First-principles data

orthorhombic LaSn₂Se₄ in Cmcm was studied in r2SCAN+rVV10, where its mean imaginary part of the interband dielectric function from 800 to 2500 nm equals 3.9.
Within r2SCAN+rVV10 shifted to the HSE06 gap, Tl3SeF in P21/m is found to have a theoretical absorption onset energy minus bandgap of 1.01 eV, a photon energy at which the direct absorption coefficient reaches 10 μm⁻¹ of 1.84 eV, a direct absorption coefficient at 589 nm of 15 per μm and a η_max of an ideal 0.5 μm thick solar cell (direct transitions only) of 5.2 %.
orthorhombic PaFeSi in Cmcm was studied in r²SCAN, where its heat of formation equals -0.5 eV per atom.
Within r2SCAN+rVV10 shifted to the HSE06 gap, MgCdI4 in R-3m is found to have a long-wavelength refractive index of 2.14, an ε∞ of 4.56, a RI at 589 nm of 2.22, a long-wavelength refractive-index anisotropy of 0.030, a refractive-index anisotropy at 589 nm of 0.035 and an Abbe no. of 19.
Zr8Co3Zn in C222 was studied in r²SCAN, where its atomic volume equals 19 Å³/atom.
rhombohedral Pd₁₅P₂ in R-3 was studied in r²SCAN, where its TCR at 300 K equals 0.35 % per K, its ρ(77 K) equals 3.7 μΩ-cm, its resistivity of a 8 nm nanowire along the most favorable of the three axes at 300 K equals 47 μΩ-cm, its current-weighted carrier mean free path ℓ (300 K) equals 13 nm, its Drude relaxation time at 300 K equals 28 fs and its electronic heat conductivity λe at 300 K by the Wiedemann–Franz–Lorenz law equals 38 W/mK.
monoclinic CsU(PO₄)₂ in C2/m was studied in r2SCAN+U, where its bulk modulus B equals 23 GPa.
Within vdW-DF-cx, tetragonal BaPt₂Ga₂ in I4/mmm is found to have a density of states within about 0.2 eV of the Fermi energy of 0.552 states/eV per atom.
Within r2SCAN+U, monoclinic CuHgMn₂O₆ in C2/m is found to have a crystal density of 6.04 g/cc and a ΔE vs. competing phases of 12 meV/atom.
Within r²SCAN, Sr2La2NbAs5 in Pmc21 (no spin) is found to have an atomic volume of 29 Å³/atom.
tetragonal ordered TlIn₀.₅Ga₀.₅Te₂ in P4₂/mcm was studied in r2SCAN+rVV10, where its r2SCAN-BTE κl ∥ a at 300 K equals 0.29 W/mK, its lattice contribution to the thermal conductivity along b at 300 K (Boltzmann transport, r2SCAN meta-GGA) equals 0.29 W/mK, its c-axis lattice thermal conductivity at 300 K from the Boltzmann transport equation with r2SCAN equals 1.06 W/mK, its mean free path above which phonons carry half of the heat at 300 K (Boltzmann transport, r²SCAN) equals 4.0 nm, its isotropic average of the lattice thermal conductivity tensor at 300 K without isotopic disorder (phonon Boltzmann equation, r2SCAN meta-GGA) equals 0.56 W/mK and its fractional four-phonon contribution to the inverse lifetime of heat-carrying phonons at 300 K from Boltzmann transport theory at the r2SCAN level equals 28.5 %.
Within HSE06+SOC, hole carriers in Aurivillius-phase BBN is found to have a peak τ-scaled power factor σS²/τ at 300 K of 7.8 ×10¹⁰ W/(m K² s), a peak τ-scaled power factor σS²/τ at 600 K of 16 ×10¹⁰ W/(m K² s) and a peak τ-scaled power factor σS²/τ at 900 K of 24 ×10¹⁰ W/(m K² s).